DFT results

CuPr2O4 (space group Cmce) was studied in DFT (r2SCAN), where its electron effective mass equals 1.80 electron masses.
LuLaB2O6 (space group P2_1/c) was studied in r2SCAN+U ΔSCF, scaled to measurement, where its estimated energy of Ce³⁺'s lowest 4f-5d absorption equals 3.44 eV.
Cu2Tl2CsF7 (space group Immm) was studied in DFT (r2SCAN), where its sizes of spin moments (with spin-orbit coupling, Cu) equals 0.72 μB.
Within PET-OMat-S (machine-learned potential), Y3B (space group R-3m) (remark: without LO-TO splitting) is found to have a highest zone-center phonon of 396 cm⁻¹.
Within DFT (r2SCAN), the (001) surface of IrMnSi (space group Pnma) (top layer Mn, then Si) is found to have a work function of 4.24 eV.
FrSbCl6 (space group C2/c) was studied in r2SCAN+rVV10, where its energy above hull equals 0.0 meV/atom, its density equals 3.89 g/cm³ and its formation energy with spin-orbit coupling equals -1.373 eV/atom.
The (110) surface of weberite-type TaLa3O7 (top layer half a layer of O, then 2 O and La and, on the other side, top layer half a layer of O, then 2 O and O) was studied in DFT (r2SCAN), where its mean surface energy equals 0.93 J/m², its filled surface states above valence top equals 0.45 eV and its mean tensile surface stress averaged over directions equals 1.5 N/m.
W2HgSmO8 (space group P2_1/c) was studied in the Bethe-Salpeter equation (on r2SCAN's bands), where its binding energy of the lowest singlet exciton by the Bethe-Salpeter equation equals 0.879 eV, its height of the first bright exciton above the lowest singlet equals 2 meV, its separation of the lowest singlet from the first that isn't dark equals 0.000 meV, its total oscillator strength of the first bright exciton equals 1.27 per nm³, its best-polarised oscillator strength of the first bright exciton equals 3.8 per nm³ and its height of the lowest singlet exciton above the lowest triplet equals 685.9 meV.
Ga4Hf4N4S3 (space group P-3m1) was studied in r2SCAN+rVV10, where its density equals 7.80 g/cm³, its energy above competing phases equals 110 meV/atom, its cohesive energy equals 5.85 eV/atom and its states at Fermi level equals 0.10 per eV per atom.
Al5Pt (space group I4/mcm) was studied in DFT (LDA), where its volume equals 16.5 Å³ per atom.
Within r2SCAN+rVV10, GaGeAsS (space group P3m1) (temp. 300 K) is found to have a lattice thermal conductivity within one 100 nm grain (a) of 15 W/(m K), a lattice thermal conductivity within one 100 nm grain (b) of 15 W/(m K) and a lattice thermal conductivity within one 100 nm grain (c) of 0.99 W/(m K).
Sc4Zr2Sn3N3 (space group C2/c) was studied in DFT (r2SCAN), where its field gradient Vzz (Zr) equals 3.35 ×10²¹ V/m², its field gradient's asymmetry (Zr) equals 0.14, its quadrupole coupling size (Zr) equals 14.3 MHz and its highest NQR line (Zr) equals 4.27 MHz.
A self-trapped hole in FeSbSe (space group P2_1/c) was studied in DFT (r2SCAN) (remark: no self-trapped carrier was found), where its trapping energy equals 0.00 eV.
Within r2SCAN+U, Cr2SiO4 (space group Fddd) (temp. 600 K) is found to have a cubic forces at classical thermal displacements percent of harmonic of 21, a four phonon percent of heat carrying phonons scattering of 21 and a tunnelling percent of conductivity of 11.
Bi5Sr8Cl (space group I-4) was studied in r2SCAN+rVV10, where its electron density of states mass equals 0.15 m_e, its effective density of conduction states at 300 K equals 1.4e+18 per cm³, its distance to the next conduction band equals 0.67 eV, its hole mass equals 0.53 m_e, its hole density of states mass equals 0.87 m_e and its effective density of valence states at 300 K equals 2.1e+19 per cm³.
Within r2SCAN+rVV10 with HSE06 band edges, a film of HfGeO4(001) [I4_1/a] on AlN(10-10) [P6_3mc] is found to have a valence offset (film less substrate) of -1.89 eV and a conduction offset (film less substrate) of -1.29 eV.